r²SCAN predicts that La4Pd2Ag5 in #10 has a cell volume V of 274.6 Å³ and a number of atoms in the cell of 11.